Computed values

a-C60H40 (1.737 g/cm3) was studied in r²SCAN+rVV10 (remark: a learned potential made the glass), where its lattice vibrational entropy at room temperature equals 0.698 k_B per atom and its E_ZPE equals 223 meV atom⁻¹.

Ti2AlN (space group P63/mmc) was studied in PBEsol+DMFT, where its γ equals 5.340 mJ/(mol K²). Measurements on it find a Sommerfeld coefficient of 5.92 mJ/(mol K²) (MAX phase, low-temperature heat capacity).

Within r2SCAN meta-GGA, Mg1 Zn3 Zr5 (space group P63/mcm) is found to have a formation energy relative to the convex hull of 25 meV atom⁻¹, a cohesive energy per atom of 4.04 eV atom⁻¹, a DOS at the Fermi level of 0.44 per eV per atom, a bare electronic specific heat coefficient γ of 9.27 mJ/(mol K²) and a theoretical density of 6.32 g/cm^3.

CrZrV2O6 (space group R3) was studied in r²SCAN, quasi-harmonic to first order, at constant pressure, with the electrons' part, if any, where its C_p(300 K) from r2SCAN equals 190 J/(mol K).

Within r2SCAN meta-GGA, Co2 Ir1 Ni1 (space group I-4m2) is found to have a formation energy relative to the convex hull of 13 meV atom⁻¹, a cohesive energy per atom of 5.31 eV atom⁻¹, a DOS at the Fermi level of 0.68 per eV per atom, a bare electronic specific heat coefficient γ of 6.40 mJ/(mol K²), a theoretical density of 12.93 g/cm^3 and a formation enthalpy with spin-orbit coupling of -0.009 eV atom⁻¹.

Within PBEsol+DMFT, Mo1 O3 Zn1 (space group R-3) is found to have a γ of 11.360 mJ/(mol K²).

Ag1 Au2 Mg1 (space group I-4m2) was studied in r2SCAN meta-GGA, where its formation energy relative to the convex hull equals 7 meV atom⁻¹, its cohesive energy per atom equals 3.21 eV atom⁻¹, its DOS at the Fermi level equals 0.27 per eV per atom, its bare electronic specific heat coefficient γ equals 2.56 mJ/(mol K²), its theoretical density equals 12.61 g/cm^3 and its formation enthalpy with spin-orbit coupling equals -0.359 eV atom⁻¹.

Cs2 H1 Sb1 (space group I4mm) was studied in r²SCAN+rVV10, harmonic, where its upper-to-lower edge frequency ratio of the lowest phonon band gap (r2SCAN, 1 if no gap) equals 2.96, its zero-point energy E_ZP from r2SCAN phonons equals 43.7 meV atom⁻¹ and its S_vib(298 K, r2SCAN) equals 198.8 J/(mol K).

Within r2SCAN meta-GGA, C3 Ta2 Ti4 Zn3 (space group C2/c) is found to have a formation energy relative to the convex hull of 75 meV atom⁻¹, a cohesive energy per atom of 5.74 eV atom⁻¹, a DOS at the Fermi level of 0.42 per eV per atom, a bare electronic specific heat coefficient γ of 12.0 mJ/(mol K²), a theoretical density of 7.81 g/cm^3 and a formation enthalpy with spin-orbit coupling of -0.583 eV atom⁻¹.

HfO2 (space group Pca21) was studied in r2SCAN meta-GGA, where its vibrational contribution to the entropy at 50 K equals 3.3 J/(mol K), its vibrational contribution to the entropy at 100 K equals 13.5 J/(mol K), its vibrational contribution to the entropy at 200 K equals 36.0 J/(mol K), its vibrational contribution to the entropy at 298 K equals 56.4 J/(mol K), its vibrational contribution to the entropy at 600 K equals 100.8 J/(mol K) and its vibrational contribution to the entropy at 1000 K equals 137.1 J/(mol K). In experiments on HfO2 (phase not stated), the standard entropy is 59.3 J/(mol K) (298 K).

Au1 Pd4 Te8 (space group R-3m) was studied in r²SCAN+rVV10, where its formation energy relative to the convex hull equals 97 meV atom⁻¹, its cohesive energy per atom equals 3.43 eV atom⁻¹, its DOS at the Fermi level equals 0.48 per eV per atom, its bare electronic specific heat coefficient γ equals 14.6 mJ/(mol K²), its theoretical density equals 7.91 g/cm^3 and its formation enthalpy with spin-orbit coupling equals -0.223 eV atom⁻¹.

Within r2SCAN meta-GGA, P12 Ru19 Tb5 (space group P-62m) is found to have a formation energy relative to the convex hull of 0.0 meV atom⁻¹, a DOS at the Fermi level of 0.42 per eV per atom, a bare electronic specific heat coefficient γ of 36.0 mJ/(mol K²) and a theoretical density of 9.63 g/cm^3.